Simulation summary

We ran r2SCAN on cubic dicalcium germanide and found that its effective mass of electrons is 0.49 m_e.
When Sn4La [Imma] is calculated with r2SCAN, the elastic stiffness C11 is 85.9 GPa, the elastic stiffness C12 is 39.1 GPa, the elastic stiffness C13 is 55.8 GPa, the elastic stiffness C22 is 94.2 GPa, the elastic stiffness C23 is 32.9 GPa and the elastic stiffness C33 is 66.6 GPa.
We ran r²SCAN+U on Co4BiO8 [C2/m] and found that its number of 2p electrons per oxygen atom in filled states is 4.9 and its mean energy of the filled oxygen 2p states measured from the valence band edge is -3.78 eV.
We ran r²SCAN+U on CrCu3F8 [C2] and found that its volume per atom is 13.0 A^3/atom.
When a Ni3Pb3O11(110) slab [Pn-3] (no spin) is calculated with r2SCAN, the surface formation energy is 0.99 J m-2.
We ran HSE06 on AgRb4Cs3F8 [C2/m] and found that its calculated energy band gap is 4.94 eV.
When Ga5Ac3PbO14 [P321] (at 300 K) is calculated with r2SCAN, the lattice thermal conductivity along the a axis within a single 100 nm grain is 1.1 W/(m K), the b-axis lattice thermal conductivity of a single 100 nm grain is 1.1 W/(m K) and the lattice thermal conductivity along the c axis within a single 100 nm grain is 1.5 W/(m K).
We ran r²SCAN+rVV10 on ScLiCs2I6 [P-3m1] and found that its shear modulus is 5.4 GPa, its E-modulus is 14.3 GPa, its lateral contraction ratio ν is 0.33, its D_calc is 4.52 g/cm^3, its hydrostatic bulk modulus is 14.3 GPa and its universal anisotropy is 6.8.
When InAlGa2As4 [Amm2] is calculated with PBEsol, the lowest optical phonon frequency at Γ (imaginary shown as negative) is 43.98 cm^-1.
When Pt3IrSb8 [R-3] is calculated with r2SCAN, the a-axis lattice constant is 9.163 Å and the lattice parameter c is 11.28 Å.
We ran r2SCAN on Al5ZnAg6 [C2/m] and found that its average Bader charge of Ag is -0.61 e, its average Bader charge of Zn is -0.02 e and its average Bader charge of Al is 0.74 e.
We ran r2SCAN on GaAlBi [P-1] and found that its L* value is 89, its colour parameter a* is 1, its yellowness (b*) is 0.00 and its chroma C* is 1.
We ran r2SCAN on AlIrBa2 [R3m] and found that its volume per atom is 37.4 A^3/atom.
We ran HSE06 on I-42d zinc silicon arsenide (110) with a P-4m2 Ga2AsP (100) [zincblende (110)] overlayer (remark: not checked against measurements) and found that its valence-band offset (Ga2AsP minus ZnSiAs2) is -0.06 eV and its conduction-band offset (Ga2AsP minus ZnSiAs2) is 0.01 eV.
When K3Nb2S11 [C2/c] is calculated with r²SCAN+rVV10 shifted to the HSE06 gap, the calculated onset energy in excess of the band gap Eg is 0.04 eV, the lowest photon energy with direct absorption coefficient α_dir ≥ 10 μm⁻¹ is 2.87 eV, the absorption coefficient at 589 nm from direct transitions is 0.00 per μm and the ideal PCE at 0.5 μm absorber thickness (direct transitions only) is 14.9 %.
When Ir2NiSc3 [Cmmm] is calculated with r2SCAN, the volume per atom is 16.3 A^3/atom.
When Co4Al11 [P-1] is calculated with r2SCAN, the volume per atom is 13.5 A^3/atom.
We ran r²SCAN-L on AlYLaCd [F-43m] and found that its near-Fermi-level density of states (DOS, window half-width ≈ 0.2 eV) is 0.758 states/eV per atom and its ⟨vF⟩ is 3.127 10⁵ m/s.
When SnCdTl2S4 [I-42m] is calculated with r²SCAN+rVV10, the centroid of the Tl-projected phonon DOS is 42 cm^-1, the centroid of the Cd-projected phonon DOS is 93 cm^-1, the centroid of the Sn-projected phonon DOS is 143 cm^-1 and the centroid of the S-projected phonon DOS is 213 cm^-1.
We ran r2SCAN on AlNi4La2Ge3 [P-4m2] and found that its number of 3p electrons per aluminum atom in filled states is 2.2, its occupied Al 3p band centre relative to EF is -3.36 eV, its number of 4s electrons per germanium atom in filled states is 1.4, its occupied Ge 4s band centre relative to EF is -8.92 eV, its number of 4p electrons per germanium atom in filled states is 3.1 and its occupied Ge 4p band centre relative to EF is -3.12 eV.
We ran r2SCAN on Zn3CdS4 [P-43m] and found that its high-frequency edge of the phonon DOS is 332 cm^-1, its highest Γ-point LO phonon wavenumber is 329 cm^-1, its mean phonon frequency is 202 cm^-1, its equivalent Debye temperature for the first phonon frequency moment is 388 K, its width of the widest forbidden frequency range between phonon bands is 63 cm^-1 and its E_ZPE is 37.6 meV/atom.
When SrCaBiCmO6 [P-1] is calculated with r2SCAN, the Bi–O nearest-neighbor distance is 2.10 Å, the minimum Cm–O interatomic distance is 2.28 Å, the Ca–O nearest-neighbor distance is 2.34 Å and the Sr–O nearest-neighbor distance is 2.49 Å.
We ran HSE06 on La2O(CN2)2 [C2/c] and found that its E_f is -1.34 eV/atom.
When PtIr3V2 [Cmmm] is calculated with r2SCAN, the MFA critical temperature Tc is 327 K, the Curie–Weiss temperature is 327 K and the magnon bandwidth W is 462 meV.